Calculated properties

At the r2SCAN+U level, NiCrO3 (space group R3c) shows a conventional cell volume (hexagonal axes) of 283.2 Å³ and a number of formula units Z of 6.